Computed values

KSbP2S6 [No. 4] / r²SCAN shifted to the HSE06 gap / optical absorption edge at 1 μm⁻¹ (direct transitions only) 3.31 eV / calculated absorption onset relative to the band gap 0.15 eV / optical absorption edge at 10 μm⁻¹ (direct transitions only) 3.58 eV / absorption coefficient at 589 nm from direct transitions 0.00 per μm / photovoltaic efficiency limit of a 0.5 μm film from direct optical transitions 2.1 %
Fr2BaNb2O7 [No. 12] / r²SCAN shifted to the HSE06 gap / optical absorption edge at 1 μm⁻¹ (direct transitions only) 4.58 eV / calculated absorption onset relative to the band gap 1.09 eV / optical absorption edge at 10 μm⁻¹ (direct transitions only) 4.89 eV / absorption coefficient at 589 nm from direct transitions 0.00 per μm / photovoltaic efficiency limit of a 0.5 μm film from direct optical transitions 0.0 %